Computed values

According to r2SCAN+U, NiCoF6 in P21/c has a volume of the unit cell (16 atoms) of 180.0 Å³.
According to r2SCAN, high-pressure rhombohedral KO3Cl has a volume of the unit cell (hexagonal axes) of 238.6 Å³ and a number of formula units Z of 3.
According to EAM (force field), Ti3Pt in Pm-3n, #223 has a volume of the unit cell (8 atoms) of 137.4 Å³ and a volume per atom of 17.18 Å³.
At the r2SCAN level, LiNiAu6 in Pmmm shows a volume of the unit cell of 258.1 Å³, a number of formula units Z of 2 and a volume per atom of 16.13 Å³.
According to SevenNet-l3i5 (machine-learned potential), SrPb2Te3 in P-3m1 has a volume of the unit cell of 220.0 Å³, a number of atoms in the cell of 6 and a volume per atom of 36.67 Å³.
At the PET-OMat-S (machine-learned potential) level, In4Pd6SnPb in C2/m shows a volume of the unit cell (Z = 2) of 453.4 Å³.
At the r2SCAN level, MgZnSi2As4 in I-4 shows a volume of the unit cell of 359.2 Å³ and a number of atoms in the cell of 16.
At the PET-OMat-S (machine-learned potential) level, Al3As2Sb in I-4m2, #119 shows a volume of the unit cell (12 atoms) of 307.9 Å³ and a volume per atom of 25.66 Å³.